Computed values

strontium metaphosphate [No. 14] was studied in r2SCAN, where its shear modulus equals 30.9 GPa, its Young's modulus equals 76.7 GPa, its Poisson ratio equals 0.24, its density equals 3.26 g/cm³, its hydrostatic bulk modulus equals 49.0 GPa and its universal anisotropy index equals 0.10. Experimentally, SrP2O6 (amorphous) has a density of 3.2 g/cm³.
La₂Ca₃N₄ [No. 12] was studied in r2SCAN, where its shear modulus equals 30.4 GPa, its Young's modulus equals 77.0 GPa, its Poisson ratio equals 0.27, its density equals 4.43 g/cm³, its hydrostatic bulk modulus equals 48.0 GPa and its universal anisotropy index equals 2.5.
Co₂VTaSi₂ [No. 26] was studied in r2SCAN, where its shear modulus equals 139 GPa and its Young's modulus equals 350 GPa.
Within r2SCAN, GaAl3 [Pmmm] is found to have a shear modulus of 24.9 GPa, a Young's modulus of 67.9 GPa, a Poisson ratio of 0.36, a density of 3.87 g/cm³, a hydrostatic bulk modulus of 83.2 GPa and a universal anisotropy index of 0.34.